Simulation summary

AmLiS2 (space group #166) / DFT-r2SCAN / theoretical whole band gap of the insulating spin 3.53 eV
IrPu3Rb2O12 (space group #5) / DFT-r2SCAN / theoretical whole band gap of the insulating spin 1.15 eV